Computed values

Q: What does DFT (r2SCAN) give for BaReOsP2 (I-4m2)?
A: The volume of the unit cell (Z = 2) is 203.2 Å³.

Q: What does DFT (r2SCAN) give for Cs3Rb2(SCN)5 (Cm)?
A: The volume of the unit cell is 1063 Å³ and the number of atoms in the cell is 40.